{"compound": "CeInNSe2", "space_group": "R-3m", "method": "DFT-r2SCAN", "density ρ [g/cc]": 6.26, "decomposition energy (negative if stable) [meV atom⁻¹]": 32, "E_coh per atom [eV/atom]": 4.52}
{"compound": "MgRu2O5 (magnesium ruthenium oxide)", "space_group": "Imm2", "method": "DFT-r2SCAN", "density ρ [g/cc]": 5.99, "decomposition energy (negative if stable) [meV atom⁻¹]": 141, "E_coh per atom [eV/atom]": 5.06, "D(EF) [per eV per atom]": 0.19}
{"compound": "Mn6SSeTe4", "space_group": "P3m1", "method": "DFT-r2SCAN", "density ρ [g/cc]": 4.461, "average nearest-neighbor distance [Å]": 2.640, "lattice parameter along the a axis [Å]": 4.377, "c-axis lattice parameter [Å]": 21.34, "mean bond length between the Mn site and its 4 nearest neighbours [Å]": 2.682}
{"compound": "Na3Mg2Sn", "space_group": "I41/amd", "system": "no spin", "method": "DFT-r2SCAN", "density ρ [g/cc]": 2.58, "E_coh per atom [eV/atom]": 1.77, "D(EF) [per eV per atom]": 0.149}
{"compound": "Na5LiB6O12", "space_group": "C2", "method": "DFT-r2SCAN", "density ρ [g/cc]": 2.50, "decomposition energy (negative if stable) [meV atom⁻¹]": 23, "E_coh per atom [eV/atom]": 5.69}
{"compound": "germanium-silicon-antimony-tellurium-sulfur glass (29 at.% Ge, 16 at.% Si, 8 at.% Sb, 18.3 at.% Te and 28.7 at.% S)", "method": "a learned potential", "density ρ [g/cc]": 3.759, "number density [atoms/nm³]": 33.355, "MCN": 3.028}
{"compound": "PtVO4 (platinum vanadium oxide)", "space_group": "I41md", "method": "DFT-r2SCAN", "density ρ [g/cc]": 8.29, "decomposition energy (negative if stable) [meV atom⁻¹]": 29, "E_coh per atom [eV/atom]": 5.25}
{"compound": "Zn23.9Si10.3In5.1Ga3.4O57.3 glass", "method": "r²SCAN+rVV10", "remark": "a learned potential made the glass", "density ρ [g/cc]": 4.795, "Young's modulus E [GPa]": 89.213, "average cation coordination number": 4.300, "mean nearest-neighbour bond distance [Å]": 1.921, "formation energy [eV/atom]": -2.060}